Computed values

Within PBEsol, Sr2SbI (R-3m) (remark: doubtful) is found to have an εs of 12.9.